Computed values

We ran SevenNet-0 (machine-learned potential) on CaInFeF6 (P3m1) and found that its unit cell volume is 141.4 Å³ and its number of atoms in the cell is 9.
When Ca2AuP (Cmcm) is calculated with GGA-PBEsol, the unit cell volume (Z = 4) is 408.8 Å³.
We ran r2SCAN+rVV10 on Pb4H8N2S2 (C2/c) and found that its unit cell volume (64 atoms) is 1029 Å³.
We ran r²SCAN on BaPd2In (Pmmn) and found that its unit cell volume is 207.2 Å³ and its number of formula units Z is 2.
When Ir2PtGa3 (P4/mmm) is calculated with MS-PBEl (remark: doubtful: the cell isn't fully relaxed), the unit cell volume (Z = 1) is 84.74 Å³.
When Ca2ZrTiO6 (I4/m) is calculated with SevenNet-l3i5 (machine-learned potential), the unit cell volume (20 atoms) is 250.8 Å³.
When PdAl2 (Fm-3m) is calculated with TPSS, the unit cell volume is 206.9 Å³ and the number of formula units Z is 4.
When AlCu (P63/mmc) is calculated with r²SCAN, the unit cell volume is 60.19 Å³ and the number of atoms in the cell is 4.
We ran PET-OMat-S (machine-learned potential) on Na6Al2As3P (Cm) and found that its unit cell volume is 584.7 Å³ and its number of formula units Z is 2.
When La8C3N (P63mc) is calculated with r²SCAN, the unit cell volume is 631.0 Å³ and the number of atoms in the cell is 24.
When ordered In0.25Ga0.75S (P3m1) is calculated with PBE+D3(BJ), the unit cell volume is 363.1 Å³, the number of atoms in the cell is 16 and the volume per atom is 22.70 Å³.
We ran GGA-PBEsol on Hg2STe (P3m1) and found that its unit cell volume is 359.1 Å³ and its number of formula units Z is 3.
When Cu2Ge2Te3 (P21) is calculated with r2SCAN+rVV10, the unit cell volume (Z = 4) is 723.2 Å³.
When ScZnAlO4 (R3m) is calculated with LDA, the unit cell volume (hexagonal axes) is 220.5 Å³, the number of atoms in the cell is 21 and the volume per atom is 10.50 Å³.
When WMnB (P4/m) is calculated with r²SCAN, the unit cell volume (12 atoms) is 133.2 Å³.
When CaHf2O5 (Cmcm) is calculated with GGA-PBE, the unit cell volume (Z = 4) is 473.6 Å³ and the volume per atom is 14.80 Å³.